Task: estimate the r²SCAN, quasi-harmonic to first order result for MgAu3Al5 in Imm2.
Answer: mean linear thermal expansion at 300 K by r2SCAN 11.4 10⁻⁶/K, mean linear thermal expansion from 300 to 1000 K by r2SCAN 12.2 10⁻⁶/K, mean Grüneisen parameter at 300 K by r2SCAN 1.71 and thermal pressure coefficient at 300 K by r2SCAN 3.52 MPa/K